We ran r2SCAN with HSE06 band edges on AlGaSb2(110) covered by Ca (remark: this method failed a lab check: a barrier's change between two contacts on one III–V crystal; this method failed a lab check: a barrier's change between two nitrides or other such compounds on Si or Ge) and found that its n-type Schottky barrier is 0.02 eV and its p-type Schottky barrier is 0.83 eV. We ran r2SCAN+rVV10 on C2H7NO2S (P21/c, monoclinic) and found that its average Bader charge of C is 0.05 e, its average Bader charge of H is 0.14 e, its average Bader charge of O is -1.40 e, its average Bader charge of N is -1.42 e and its average Bader charge of S is 3.15 e.